Task: estimate the DFT-r2SCAN result for Li5O2F [Imm2].
Answer: volume of the unit cell (16 atoms) 142.2 Å³ and volume per atom 8.890 Å³